Calculated properties

Crystal & Space group & System & Theory & Remark & Result \\
\hline
Zr3Mn2Ni4 & P-1 & - & r²SCAN & - & DOS at E$_F$ 0.82 per eV per atom \\
PbZn4Se5 & I4/mmm & - & r²SCAN & - & electronic density of states near the Fermi level (within about 0.2 eV) 0.127 states/eV per atom \\
Sr$_2$Zn$_5$Ge$_3$ & Cmm2 & - & r2SCAN+SOC & - & electronic density of states near the Fermi level (within about 0.4 eV) 0.238 states/eV per atom \\
CaB$_2$S$_4$ & Cccm & - & r²SCAN & - & splitting of the top two valence bands 0.00 eV \\
CsGaSe3 & P21/c & P on Se's site, site 4e at 0.05 0.68 0.86 & r2SCAN+rVV10 with HSE06 band edges & - & number of unpaired electrons per defect of charge +1 0.00; number of unpaired electrons per defect of charge 0 1; number of unpaired electrons per defect of charge -1 0.00 \\
Ag$_3$NbS$_4$ & P$\bar{4}$3m & S vacancy (VS) & r2SCAN+rVV10 with HSE06 band edges & further charges may be stable & zero-phonon line for hole capture in charge state -1 2.31 eV; lattice relaxation energy for hole capture by the -1 charge state 0.18 eV; mean phonon energy ħω for hole capture at q = -1 31 meV; emission peak energy for radiative hole capture in charge state -1 2.13 eV; PL band width W(300 K) for hole capture by the -1 state 0.24 eV \\
Ag$_2$BeSiSe$_4$ & I$\bar{4}$ & - & r2SCAN+rVV10, harmonic & - & r2SCAN minimum phonon frequency ω$_{min}$ over cell-doubling modes (< 0 if imaginary) 27 cm-1; r2SCAN maximum zone-center phonon frequency without the nonanalytic correction 478 cm-1; r2SCAN-calculated lowest optical vibrational frequency at Γ (minus sign for imaginary modes) 24 cm-1; mode-averaged phonon frequency ω$_{avg}$ from the r2SCAN meta-GGA 197 cm-1; zero-point energy (r2SCAN) 36.7 meV/atom; first phonon band gap edge ratio from r2SCAN (upper/lower, 1 when there is no gap) 1.08 \\
SrCo$_2$Al$_9$ & P6/mmm & - & r²SCAN & - & colour parameter L* 82; a* (CIELAB colour) -2; CIELAB b* (+ yellow, − blue) 3; chroma (C*$_{ab}$) 4 \\